| Compound | Symmetry | Method | Result |
|---|---|---|---|
| monoclinic TaWS2Te2 | Pm, no. 6 | PBE+D3(BJ) | unit cell volume 266.8 Å³; number of atoms in the cell 12; volume per atom 22.23 Å³ |
| CsCl-type GaIr | - | r2SCAN | volume of the unit cell (2 atoms) 27.80 Å³; volume per atom 13.90 Å³ |
| monoclinic WTaSiC3 | Cm, no. 8 | HSE06 | conventional cell volume (Z = 2) 147.4 Å³ |
| antiperovskite MgCo3C | Pm-3m, no. 221 | LDA | unit cell volume (5 atoms) 50.62 Å³ |
| Mg3CdO2S2 | C2 | r2SCAN+rVV10 | cell volume V 273.7 Å³; number of formula units Z 2 |
| HfZrNb2Ge2 | I4mm | r2SCAN+SOC | volume of the unit cell 220.9 Å³; number of formula units Z 2 |
| tetragonal LiSn3 intermetallic | I4/mmm, no. 139 | r2SCAN+rVV10 | cell volume 193.8 Å³; number of atoms in the cell 8 |
| rhombohedral yttrium scandium indium nitride (YScIn2N4) | R-3m, no. 166 | PBEsol | unit cell volume (hexagonal axes) 302.0 Å³; number of atoms in the cell 24 |
| TlNa2Bi | Pmmn | PET-MAD-S 1.6 (machine-learned potential) | unit cell volume 226.5 Å³; number of formula units Z 2 |
| orthorhombic Ca4Au3Zn intermetallic | Pmm2, no. 25 | r2SCAN | unit cell volume 203.3 Å³; number of atoms in the cell 8 |
| tetragonal LaNiAuAl2 intermetallic | P4/nmm, no. 129 | r2SCAN | cell volume V 192.9 Å³; number of atoms in the cell 10 |
| orthorhombic indium gallium aluminum phosphide (In2GaAl4P7) | Imm2, no. 44 | PBE | cell volume V 624.2 Å³; number of formula units Z 2 |
| triclinic copper gallium oxide (Cu5GaO4) | P-1, no. 2 | r2SCAN | cell volume 880.8 Å³; number of formula units Z 8; volume per atom 11.01 Å³ |
| hexagonal molybdenum diboride | P63/mmc, no. 194 | r2SCAN | conventional cell volume (Z = 2) 57.12 Å³ |
| NbSiC2 | P3m1 | PET-OMat-S (machine-learned potential) | unit-cell volume (Z = 1) 49.91 Å³ |
| Nb3MoO6 | R3 | r2SCAN | volume of the unit cell (hexagonal axes, 30 atoms) 339.3 Å³ |